Formula & Space group & Theory & Calculated optical absorption onset relative to E_g [eV] & Direct absorption onset at α = 10 μm⁻¹ [eV] & Direct absorption coefficient at 589 nm [per μm] & Photovoltaic efficiency limit of a 0.5 μm film from direct optical transitions [%] \\
\hline
monoclinic Ba₂Mn₂S₅ (barium manganese sulfide) & C2/m, monoclinic & r2SCAN shifted to the HSE06 gap & 0.01 & 1.12 & 9.9 & 26.2 \\
K3InPa2Te6 & C2/m & r2SCAN+rVV10 shifted to the HSE06 gap & 0.36 & 2.55 & 6.3 & 20.4 \\